Calculated properties

* CrV2MoO6 [R3]: MS0 (remark: doubtful) total magnetic moment per formula unit 0.45 μB
* rock-salt CrN [Fm-3m]: WC (remark: not the ground state) total magnetic moment 1.99 μB per formula unit
* Ta6W5Os [Immm]: r²SCAN+rVV10 magnetic moment per formula unit 0.00 μB
* kosmochlor (NaCrSi2O6): r²SCAN+D4 total magnetization per formula unit 3.0 Bohr magnetons
* RbCa23Zr3TaO32 [Amm2]: r²SCAN0 magnetic moment per formula unit 0.00 μB
* Na2Ti2As2O [I4/mmm]: BLYP (remark: in its own antiferromagnetic order) total magnetic moment per formula unit 0.00 μB
* VPtSe3Te [C2/m]: PBEsol (remark: another spin order may be lower) net moment per formula unit 1.29 μB
* Sr2CdZn3 [Imm2]: r²SCAN magnetic moment 0.00 μB/formula unit
* La2NiS4 [Fmmm]: r²SCAN total spin moment 0.00 μB per formula unit
* ThPt3B [P4mm]: r²SCAN+rVV10 total magnetic moment per formula unit 0.00 μB
* PbPr2Se4 [I-42d]: HSE06 (remark: 4f moments left out) magnetic moment 0.00 μB/formula unit
* Ti5Al2CN2 [R3m]: r²SCAN total magnetization per formula unit 0.00 Bohr magnetons